Within r2SCAN+rVV10 shifted to the HSE06 gap, trigonal ordered W₀.₇₅Mo₀.₂₅SeS (space group P3m1) is found to have a long-wavelength limit of the optical refractive index n∞ of 3.45, a high-frequency dielectric constant ε∞ of 11.9, a refractive index at 589 nm of 4.33, a long-wavelength Δn of 0.720, an optical birefringence at 589 nm of 1.595 and a direct-transition absorption onset at α = 1 × 10⁴ cm⁻¹ of 1.95 eV.